Al3Zr2 [Fdd2, No. 43] by r2SCAN → volume of the conventional unit cell 744.8 Å³, number of atoms in the cell 40
LuHOSe [P2_1/m, No. 11] by r2SCAN → unit cell volume 126.8 Å³, number of formula units Z 2, volume per atom 15.85 Å³
Ni3FeB4 [Amm2, No. 38] by PBEsol → cell volume (Z = 2) 124.6 Å³, volume per atom 7.786 Å³
BaCu2P4 [I4/mmm] by PET-OMat-S (machine-learned potential) → cell volume 270.1 Å³, number of formula units Z 2, volume per atom 19.30 Å³
NiTiZr2 [P4mm, No. 99] by r2SCAN → volume of the conventional unit cell (Z = 1) 72.33 Å³
Fe4LuAs2 [P4_2/mnm, No. 136] by r2SCAN → cell volume (14 atoms) 207.9 Å³, volume per atom 14.85 Å³
Mg2Cd2ZnS5 [Cm] by PBE0+SOC → volume of the conventional unit cell 462.1 Å³, number of atoms in the cell 20
KAgTiF6 [P312] by PBEsol → unit cell volume 156.7 Å³, number of formula units Z 1
ordered NaBr0.5I0.5 [P4/mmm, No. 123] by PBEsol → cell volume V 118.8 Å³, number of atoms in the cell 4
PtSrTeO6 [P312, No. 149] by MACE-MPA-0 (machine-learned potential) → unit cell volume (Z = 1) 133.4 Å³
Cd3(BO3)As [R3c] by r2SCAN → unit cell volume (hexagonal axes) 738.2 Å³, number of atoms in the cell 48, volume per atom 15.38 Å³
SnBeTl2Te4 [I-42m, No. 121] by HSE06 → unit cell volume 506.4 Å³, number of formula units Z 2